Simulation summary

With DFT-PBE, we obtain for Cs3CrCl5 (I4/mcm) a net magnetic moment of 0.00 μB per formula unit.

Calculations on Sc5Co4Si (P4/mmm) with BLYP+SOC (remark: another spin order may be lower) yield a net magnetic moment of 1.49 μB/formula unit.

Calculations on SrTaCu2As3 (C2/m) with DFT-r2SCAN yield a net moment of 0.00 μB/formula unit.

With r²SCAN+rVV10, we obtain for BiBr2Cl (Pnma) a total spin moment of 0.00 μB per formula unit.

Calculations on Mg2CdO3 (P-3m1) with HSEsol yield a magnetic moment of 0.00 μB per formula unit.

With optB86b-vdW, we obtain for Mn2Mo3O8 (P63mc) a total spin moment of 0.00 μB per formula unit.

Calculations on Y3GaN (Pm-3m) with DFT-r2SCAN yield a magnetic moment of 0.00 μB/formula unit.

Calculations on NdIr2Ge2 (I4/mmm) with DFT-r2SCAN (remark: 4f moments left out) yield a magnetic moment of 0.00 μB/formula unit.